First-principles data

According to G0W0 from HSE06, HgSrO2 [R-3m, no. 166] (start: HSE06) has a smallest direct quasiparticle gap from G0W0 on top of HSE06 of 5.19 eV and a smallest vertical gap relative to the band gap Eg, both from HSE06-based G₀W₀ of 0.21 eV.